crystal; space group; functional; result
terbium scandium oxide TbScO3; No. 62; RPBE; "cell volume V (20 atoms) 258.4 Å³; volume per atom 12.92 Å³"
intermetallic GdNiZn; No. 189; r2SCAN; cell volume V (9 atoms) 160.8 Å³
B20 CoSi; No. 198; CHGNet 0.3.0 (machine-learned potential); "cell volume V (8 atoms) 87.13 Å³; volume per atom 10.89 Å³"
intermetallic Hf2MnIr; No. 166; r2SCAN; cell volume V (hexagonal axes, Z = 6) 421.0 Å³
ReSSe; No. 164; PBE+D3(BJ); cell volume V (6 atoms) 107.5 Å³
Mg2Ge3O8; C2/m; rigid-ion Morse (force field); "cell volume V (Z = 2) 274.4 Å³; volume per atom 10.55 Å³"
NiSi2; Fm-3m; r2SCAN+rVV10; "cell volume V (12 atoms) 155.1 Å³; volume per atom 12.92 Å³"
lanthanum chromium nitride La3Cr2N6; No. 139; r2SCAN; cell volume V (22 atoms) 296.8 Å³
Pd6Pt3AsTe17; P3m1; r2SCAN; "cell volume V 669.9 Å³; number of formula units Z 1"
PbGeAs2; No. 160; PBEsol; "cell volume V (hexagonal axes) 331.1 Å³; number of atoms in the cell 12; volume per atom 27.59 Å³"
paraguanajuatite (Bi2Se3); -; SevenNet-l3i5+D3(BJ) (machine-learned potential); cell volume V (hexagonal axes, Z = 3) 423.8 Å³
AgCuIn2Se2S2; No. 1; LDA; cell volume V (Z = 1) 186.8 Å³